Calculated properties

With r²SCAN, we obtain for a thin (100)-oriented layer of MgRuGa (thickness ≈ 10 Å, indices referred to the ordered cell, Al substituted for the outermost Ga) a work function of 4.26 eV.
With r²SCAN, we obtain for Ta8Al [I4/mmm] a volume of 17.8 Å³ per atom.
With r2SCAN+U, we obtain for the (001) surface plane of Ni₂CrO₂(BO₃) [Pbam, no. 55] a surface energy of 1.50 J/m².
With r2SCAN+rVV10, we obtain for InZr₃Te₆ [P2₁/m, no. 11] a states at Fermi level with spin-orbit coupling of 0.28 per eV per atom.